Simulation summary

[r2SCAN] Ba-Mg-Ag compound BaMgAg3 in P6_3/mmc: λ at the reflectance dip = 740 nm, reflectivity at the dip wavelength = 64 %
[r2SCAN] Mg-Ru-Ga compound MgRuGa2 in P2_1/c: volume = 16 A^3/atom
[r2SCAN] Zr2ZnSb3 (zirconium zinc antimonide) in P-4m2 (remark: metallic, and in good metals electrons carry most of the heat): bulk-to-shear modulus ratio = 1.75, longitudinal sound velocity = 4.69 km/s, S-wave velocity VS = 2.67 km/s, Debye sound velocity vD = 2.97 km/s, Debye temp. = 313 K, κL,min = 0.70 W m-1 K-1
[LDA] SrCa2LaRh in P4/mmm: volume = 34 A^3/atom
[GFN1-xTB (tight binding)] In5NP3As in Imm2 (remark: without LO-TO splitting): top zone-centre optical mode = 386 cm^-1
[RS-DDH] C11H8BrN3O in P-1: theoretical Eg (direct) = 4.578 eV
[r2SCAN + SOC] Fe3Rh2Ir3 in Pmmm: mL(Rh) with spins along the a direction = 0.002 μB
[r2SCAN+rVV10] FrCaPS4 in P2_1/m: effective mass of electrons = 0.73 m_e
[PBEsol] In2Ga2Al3P7 (indium gallium aluminum phosphide) in R3m: harmonic mean of the directional hole effective masses = 0.293 m_e, median optical transition energy = 4.341 eV
[r2SCAN] HfTi4Ta3N8 in R-3m: volume = 10 A^3/atom
[r2SCAN] ScHfAs2 (scandium hafnium arsenide) in I4_1/amd: closest Hf–As contact distance = 2.71 Å, closest Sc–As contact distance = 2.71 Å
[MACE-MPA-0 (machine-learned potential)] Ni6InSb in P-6m2: formation energy = -0.1 eV atom⁻¹
[r2SCAN+rVV10 shifted to the HSE06 gap] Cs2KHTe in P4/mmm: theoretical absorption threshold measured from the band-gap energy = 0.50 eV, direct absorption edge (α = 10 μm⁻¹) = 3.62 eV, α_dir(589 nm) = 0.00 per μm, photovoltaic efficiency limit of a 0.5 μm film from direct optical transitions = 4.7 %
[r2SCAN with HSE06 band edges] ZnBeSe2 (zinc beryllium selenide) in I-42d, Zn-site vanadium, in the growth that favours it most: energy of defect formation with the Fermi level at the gap centre = 1.26 eV
[HSE06] RaCd2P2 in P-3m1, (11-20) surface, 6.6 Å film: surface energy = 0.6 J m-2
[r2SCAN shifted to the HSE06 gap] CsKF3 (cesium potassium fluoride) in P2_1/m: theoretical absorption threshold measured from the band-gap energy = 0.00 eV, direct absorption edge (α = 10 μm⁻¹) = 3.27 eV, α_dir(589 nm) = 0.00 per μm, photovoltaic efficiency limit of a 0.5 μm film from direct optical transitions = 2.0 %
[r2SCAN+rVV10] amorphous Si35C42H23 (at.%, 2.383 g/cm3) (remark: a learned potential made the glass): harmonic specific heat at 100 K = 0.176 J/(g K), harmonic specific heat at 150 K = 0.353 J/(g K), harmonic specific heat at 200 K = 0.528 J/(g K), harmonic specific heat at 250 K = 0.688 J/(g K), harmonic specific heat at 300 K = 0.824 J/(g K), harmonic specific heat at 400 K = 1.03 J/(g K)
[MACE-MPA-0 (machine-learned potential)] Sc3Se2S2 in C2/m: volume = 21 A^3/atom
[r2SCAN] Y2ZrRu in Imm2: unscreened Drude plasma frequency ħω_p = 3.54 eV, minimum unscreened ħω_p over polarizations = 3.26 eV, position of the lowest plasmon resonance = 9.08 eV, solar absorptance at zero transmittance = 43 %, luminous transmittance of a 10 nm thick film = 25 %, hyperbolic bandwidth = 0.00 eV
[r2SCAN] Ta-W-Mo compound TaW3Mo4 in Pmmm: formation energy = -0.1 eV atom⁻¹
[HSE06 + SOC] thallium indium disulfide in R-3m, p-type transport: S (300 K, doping 1e+18 cm⁻³) = 461 μV/K, S (300 K, doping 1e+19 cm⁻³) = 265 μV/K, S (300 K, doping 1e+20 cm⁻³) = 93 μV/K, S (300 K, doping 1e+21 cm⁻³) = 22 μV/K
[r2SCAN] Ca3Ag2Ge3 in Cmcm: absorption cross section per unit volume of a small sphere in water from 400 to 700 nm = 14 μm²/μm³, absorption cross section per unit volume of a small sphere in water from 700 to 1350 nm = 7.4 μm²/μm³
[PBEsol] Ag2Cu2TiTe4 (silver copper titanium telluride) in I-42m (remark: without LO-TO splitting): top zone-centre optical mode = 274 cm^-1
[r2SCAN] FeGeOSe in Pca2_1: formation energy relative to the convex hull = 215 meV per atom, cohesive energy = 4.15 eV atom⁻¹, ρ_calc = 4.85 g/cm3